First-principles data

Within r2SCAN meta-GGA, Be$_2$BC in No. 160 is found to have a volume of 7.6 A^3/atom.
Within r2SCAN meta-GGA, Nb3PTe3 in P63/m is found to have a density of 6.92 g/cm³, a signed distance to the hull of all other phases (positive above) of 43 meV/atom, a cohesive energy of the solid of 4.92 eV per atom and a total DOS at the Fermi energy of 0.37 per eV per atom.